Calculated properties

When C10H8ClN3O4 (space group P-1, No. 2) is calculated with r2SCAN+rVV10 shifted to the HSE06 gap, the calculated absorption onset energy minus bandgap is 0.08 eV, the absorption threshold for vertical transitions at α = 10 μm⁻¹ is 2.77 eV, the direct absorption coefficient at 589 nm is 0.00 per μm and the η_max of an ideal 0.5 μm thick solar cell (direct transitions only) is 8.2 %.

We ran r2SCAN shifted to the HSE06 gap on SrAg2GaF8 (space group P2/m, No. 10) and found that its calculated absorption onset energy minus bandgap is 0.07 eV, its absorption threshold for vertical transitions at α = 10 μm⁻¹ is 0.92 eV, its direct absorption coefficient at 589 nm is 1.1 per μm and its η_max of an ideal 0.5 μm thick solar cell (direct transitions only) is 16.8 %.

When TlIBr4 (space group C2/c) is calculated with r2SCAN+rVV10 shifted to the HSE06 gap, the calculated absorption onset energy minus bandgap is 0.24 eV, the absorption threshold for vertical transitions at α = 10 μm⁻¹ is 2.24 eV, the direct absorption coefficient at 589 nm is 3.9 per μm and the η_max of an ideal 0.5 μm thick solar cell (direct transitions only) is 20.4 %.

When Hf2CoRhBi2 (space group Pm) is calculated with r2SCAN shifted to the HSE06 gap, the calculated absorption onset energy minus bandgap is 0.20 eV, the absorption threshold for vertical transitions at α = 10 μm⁻¹ is 1.81 eV, the direct absorption coefficient at 589 nm is 16 per μm and the η_max of an ideal 0.5 μm thick solar cell (direct transitions only) is 25.7 %.

When Cs2WBr4Cl2 (space group C2/m, No. 12) is calculated with r2SCAN+U+rVV10 shifted to the HSE06 gap, the calculated absorption onset energy minus bandgap is 0.32 eV, the absorption threshold for vertical transitions at α = 10 μm⁻¹ is 3.27 eV, the direct absorption coefficient at 589 nm is 0.25 per μm and the η_max of an ideal 0.5 μm thick solar cell (direct transitions only) is 17.8 %.

We ran r2SCAN shifted to the HSE06 gap on DyPaN2Se (space group I4mm) (remark: 4f levels left out) and found that its calculated absorption onset energy minus bandgap is 0.08 eV, its absorption threshold for vertical transitions at α = 10 μm⁻¹ is 2.98 eV, its direct absorption coefficient at 589 nm is 0.00 per μm and its η_max of an ideal 0.5 μm thick solar cell (direct transitions only) is 9.2 %.

We ran r2SCAN shifted to the HSE06 gap on Na3CrN3 (space group Cmc21, No. 36) and found that its calculated absorption onset energy minus bandgap is 0.29 eV, its absorption threshold for vertical transitions at α = 10 μm⁻¹ is 1.72 eV and its η_max of an ideal 0.5 μm thick solar cell (direct transitions only) is 23.9 %.

When Cs2DyTmSe4 (space group P2/m, No. 10) is calculated with r2SCAN+rVV10 shifted to the HSE06 gap (remark: 4f levels left out), the calculated absorption onset energy minus bandgap is 0.75 eV, the absorption threshold for vertical transitions at α = 10 μm⁻¹ is 3.42 eV, the direct absorption coefficient at 589 nm is 0.00 per μm and the η_max of an ideal 0.5 μm thick solar cell (direct transitions only) is 1.8 %.

When Na3CePu3S8 (space group R-3m, No. 166) is calculated with r2SCAN+rVV10 shifted to the HSE06 gap, the calculated absorption onset energy minus bandgap is 0.06 eV, the absorption threshold for vertical transitions at α = 10 μm⁻¹ is 1.53 eV, the direct absorption coefficient at 589 nm is 8.4 per μm and the η_max of an ideal 0.5 μm thick solar cell (direct transitions only) is 31.4 %.

We ran r2SCAN shifted to the HSE06 gap on Li4(O2)9 (space group P21/c) and found that its calculated absorption onset energy minus bandgap is 0.11 eV, its absorption threshold for vertical transitions at α = 10 μm⁻¹ is 1.07 eV, its direct absorption coefficient at 589 nm is 17 per μm and its η_max of an ideal 0.5 μm thick solar cell (direct transitions only) is 25.3 %.

When Bi3AlS6 (space group Cmc21) is calculated with r2SCAN shifted to the HSE06 gap+SOC, the calculated absorption onset energy minus bandgap is 0.08 eV, the absorption threshold for vertical transitions at α = 10 μm⁻¹ is 2.03 eV, the direct absorption coefficient at 589 nm is 13 per μm and the η_max of an ideal 0.5 μm thick solar cell (direct transitions only) is 26.9 %.

We ran r2SCAN+U shifted to the HSE06 gap on In3UI2Cl6 (space group C2/m, No. 12) and found that its calculated absorption onset energy minus bandgap is 0.04 eV, its absorption threshold for vertical transitions at α = 10 μm⁻¹ is 2.24 eV, its direct absorption coefficient at 589 nm is 1.3 per μm and its η_max of an ideal 0.5 μm thick solar cell (direct transitions only) is 12.5 %.